DFT results

formula & symmetry & theory & result \\
\hline
ScAgO$_3$ & No. 185 & PET-OMAD-S (machine-learned potential) & cell volume 363.2 Å³; number of atoms in the cell 30; volume per atom 12.11 Å³ \\
ScVB$_2$O$_6$ & No. 148 & r²SCAN & cell volume (hexagonal axes) 284.8 Å³; number of formula units Z 3 \\
monoclinic K3NaPu2O6 & C2/c & r²SCAN & cell volume 786.2 Å³; number of formula units Z 4 \\
Ca3Rh2Bi3 & Cmcm & r2SCAN+rVV10 & cell volume (Z = 4) 804.2 Å³ \\
SrCu$_2$Sn$_2$Bi$_4$ & No. 123 & r²SCAN & cell volume 254.2 Å³; number of atoms in the cell 9 \\
NaB$_3$O$_3$(OH)$_4$ & No. 15 & r²SCAN & cell volume 1096 Å³; number of atoms in the cell 120; volume per atom 9.130 Å³ \\
Al$_2$Cu & No. 123 & EAM (force field) & cell volume 51.77 Å³; number of formula units Z 1 \\
DyOCl & P4/nmm & r²SCAN & cell volume 100.7 Å³; number of formula units Z 2 \\
Ba$_2$LaZrO$_6$ & No. 12 & MACE-MPA-0 (machine-learned potential) & cell volume (20 atoms) 346.6 Å³ \\
BaNi2Ir & R-3m & r²SCAN & cell volume (hexagonal axes) 248.8 Å³; number of formula units Z 3; volume per atom 20.73 Å³ \\
Al$_4$SnSiSe$_2$ & No. 82 & HSE & cell volume 400.8 Å³; number of formula units Z 2 \\
Na$_5$ZnSiP & No. 187 & LAK & cell volume (8 atoms) 171.0 Å³ \\
MnPd$_5$ & No. 65 & DFT-LDA & cell volume 167.4 Å³; number of formula units Z 2 \\
In2CuTiS4 & Amm2 & MACE-MPA-0 (machine-learned potential) & cell volume (16 atoms) 382.1 Å³ \\
FePt$_4$Zn & No. 123 & SevenNet-l3i5 (machine-learned potential) & cell volume 86.62 Å³; number of formula units Z 1; volume per atom 14.44 Å³ \\
Ru2Rh3Pt4 & C2/m & r²SCAN & cell volume 258.5 Å³; number of formula units Z 2 \\
InMo$_3$N$_5$ & No. 8 & r²SCAN & cell volume 1236 Å³; number of atoms in the cell 108 \\
Hf$_3$PtB$_4$ & No. 187 & r²SCAN & cell volume 96.32 Å³; number of atoms in the cell 8; volume per atom 12.04 Å³ \\
Ti$_3$GaB & No. 221 & GGA-PBEsol & cell volume (5 atoms) 74.37 Å³; volume per atom 14.87 Å³ \\
ZrSi$_2$N$_4$ & No. 11 & GGA-PBEsol & cell volume 174.5 Å³; number of formula units Z 2 \\
MnSn$_2$Br$_6$ & No. 12 & r2SCAN+U+rVV10 & cell volume 530.8 Å³; number of atoms in the cell 18; volume per atom 29.49 Å³ \\
Ag$_2$InGaTe$_4$ & No. 82 & PET-MAD-S 1.6 (machine-learned potential) & cell volume 518.1 Å³; number of formula units Z 2 \\
RbCdIrBrCl$_5$ & No. 1 & MACE-MPA-0+D3(BJ) (machine-learned potential) & cell volume 270.7 Å³; number of atoms in the cell 9 \\
BaSb$_2$O$_4$ & No. 56 & r2SCAN+rVV10 & cell volume (Z = 4) 491.1 Å³ \\